DFT results

SiCl₄ (space group No. 121) by rev-vdW-DF2 -> lowest optical phonon at the zone centre (negative if imaginary) 58.83 cm⁻¹
Ti₄PAsBiSb (space group No. 10) by DFT-r2SCAN (remark: without LO-TO splitting) -> highest zone-center phonon frequency 436 cm-1
CuZn2MnSe4 (space group I-42m) by DFT-r2SCAN -> field gradient Vzz (Cu) 1.52 ×10²¹ V/m², field gradient's asymmetry (Cu) 0.00, quadrupole coupling size (Cu) 8.07 MHz, highest NQR line (Cu) 4.03 MHz, field gradient Vzz (Zn) -0.26 ×10²¹ V/m², field gradient's asymmetry (Zn) 0.00
Ba₂MgGa₃Sn₄ (space group No. 115) by DFT-r2SCAN -> mean interband ε2 from 800 to 2500 nm 22
CaAgSb (space group No. 62), hydrogen in an interstitial position (Hᵢ), defect formation energy minimized over growth conditions by r2SCAN with HSE06 band edges -> formation energy with Fermi level in mid gap 1.20 eV
TiTa₃Al₂C₂ (space group No. 156) by DFT-r2SCAN -> plasma frequency 3.88 eV, rms Fermi velocity 4.90 ×10⁵ m/s, resistivity times mean free path 17.5 ×10⁻¹⁶ Ω m², lowest plasma frequency 2.00 eV, highest plasma frequency 4.53 eV, resistivity times mean free path along best axis 13.2 ×10⁻¹⁶ Ω m²
cubic InN by r2SCAN+rVV10 -> formation energy -0.14 eV/atom; vs observed: InN (P63mc): formation enthalpy -4.8 kcal/mol (298 K)
Li3TaSeS3 (space group R3m) by r2SCAN+rVV10 shifted to the HSE06 gap -> onset of direct absorption at 1 per μm 4.25 eV, theoretical onset above band gap 0.29 eV, onset of direct absorption at 10 per μm 4.29 eV, direct absorption at 589 nm 0.00 per μm, efficiency of an ideal solar cell 0.5 μm thick by direct absorption 0.0 %